compound; space group; functional; result
Zr₂TaFe; P4mm; r²SCAN; "resistivity–mean free path product along the worst axis 19.6 ×10⁻¹⁶ Ω m²; transport spin polarization P_t 3 %"
Mg₂Pd₃Au₄; C2/m; r²SCAN; resistivity–mean free path product along the worst axis 13.9 ×10⁻¹⁶ Ω m²
Y₂GaSn; Amm2; r²SCAN; resistivity–mean free path product along the worst axis 52.1 ×10⁻¹⁶ Ω m²
MnPt₃; I4/mmm; r²SCAN; resistivity–mean free path product along the worst axis 13.1 ×10⁻¹⁶ Ω m²
La2Pd5Zn3; Ibam; r²SCAN; resistivity–mean free path product along the worst axis 28.9 ×10⁻¹⁶ Ω m²
Ca₅Pd₂Ge; I4/mcm; r²SCAN; "resistivity–mean free path product along the worst axis 33.1 ×10⁻¹⁶ Ω m²; transport spin polarization P_t -3 %"
Ca₂Zn₃; Cmcm; r²SCAN; resistivity–mean free path product along the worst axis 18.2 ×10⁻¹⁶ Ω m²
Mg4InGa3; P4/mmm; r²SCAN; resistivity–mean free path product along the worst axis 9.50 ×10⁻¹⁶ Ω m²
Zr₂Rh₃Pt₃; Pmmm; r²SCAN; resistivity–mean free path product along the worst axis 12.2 ×10⁻¹⁶ Ω m²
CoPt; Cmcm; r²SCAN; "resistivity–mean free path product along the worst axis 13.3 ×10⁻¹⁶ Ω m²; transport spin polarization P_t 55 %"
BaRhZn₂; R3m; r²SCAN; resistivity–mean free path product along the worst axis 38.8 ×10⁻¹⁶ Ω m²
Ni₂Pd₃; C2/c; r²SCAN; "resistivity–mean free path product along the worst axis 11.4 ×10⁻¹⁶ Ω m²; transport spin polarization P_t 47 %"
YMn6Co6; Immm; r²SCAN; "resistivity–mean free path product along the worst axis 20.9 ×10⁻¹⁶ Ω m²; transport spin polarization P_t 52 %"
Co₂NiRh; I4/mmm; r²SCAN; "resistivity–mean free path product along the worst axis 9.49 ×10⁻¹⁶ Ω m²; transport spin polarization P_t 45 %"
CaAu₁₂; I4/mmm; r²SCAN; resistivity–mean free path product along the worst axis 18.4 ×10⁻¹⁶ Ω m²
Gd₂Co₂Br; P-6m2; r²SCAN; "resistivity–mean free path product along the worst axis 48.7 ×10⁻¹⁶ Ω m²; transport spin polarization P_t -24 %"
Ba₂Sr₃Au₄; P2₁/c; r²SCAN; resistivity–mean free path product along the worst axis 43.2 ×10⁻¹⁶ Ω m²
Cu₃NiCr₈S₁₆; R3m; r²SCAN; "resistivity–mean free path product along the worst axis 60.2 ×10⁻¹⁶ Ω m²; transport spin polarization P_t 2 %"
Sc₄Ru₃Rh; I4/mmm; r²SCAN; resistivity–mean free path product along the worst axis 9.21 ×10⁻¹⁶ Ω m²
Ti₄Sb₂AsP; P-3m1; r²SCAN; resistivity–mean free path product along the worst axis 55.6 ×10⁻¹⁶ Ω m²
ScNi₂Ir; P4/mmm; r²SCAN; "resistivity–mean free path product along the worst axis 10.4 ×10⁻¹⁶ Ω m²; transport spin polarization P_t 0.0 %"
Rh₄In₃Ga; P4/mmm; r²SCAN; resistivity–mean free path product along the worst axis 18.6 ×10⁻¹⁶ Ω m²
MgHf₄Te₈; R-3m; r2SCAN+rVV10; resistivity–mean free path product along the worst axis 91.0 ×10⁻¹⁶ Ω m²
ThCr2Si2-type NdCo₂Si₂; -; r²SCAN; resistivity–mean free path product along the worst axis 18.9 ×10⁻¹⁶ Ω m²